[hybrid DFT (HSE06)] Pb6SiSe8 (F-43m): unit-cell volume (60 atoms) = 2400 Å³
[DFT (r2SCAN)] Ge2As2STe4 (Cm, #8): unit cell volume = 504.8 Å³, number of formula units Z = 2
[r2SCAN+D3] NHCl4 (P-1): volume of the conventional unit cell (Z = 2) = 267.7 Å³
[DFT (PBEsol)] TaTiCN (R3m): unit cell volume (hexagonal axes, Z = 3) = 122.5 Å³, volume per atom = 10.21 Å³
[PET-OMat-S (machine-learned potential)] Sn3TlN (Pm-3m, #221): unit cell volume = 117.4 Å³, number of formula units Z = 1
[DFT (PBE)] HfGe2SiO8 (P3, #143): unit cell volume (Z = 1) = 232.1 Å³
[MACE-MPA-0 (machine-learned potential)] LaFeF6 (Fm-3m, #225): unit-cell volume (Z = 4) = 641.5 Å³
[DFT (r2SCAN)] SrLaCuS3 (Cmcm, #63): conventional cell volume = 571.1 Å³, number of formula units Z = 4
[DFT (r2SCAN)] Sc3C (P-3m1, #164): volume of the conventional unit cell (Z = 1) = 78.76 Å³
[DFT (r2SCAN)] TiNb2 (P63/mmc, #194): cell volume (6 atoms) = 107.0 Å³, volume per atom = 17.84 Å³
[DFT (r2SCAN)] MgHf2Ti (P4/mmm, #123): unit-cell volume = 84.08 Å³, number of formula units Z = 1, volume per atom = 21.02 Å³
[DFT (r2SCAN)] Zr4NbFe5 (P4/mmm, #123): cell volume (10 atoms) = 158.1 Å³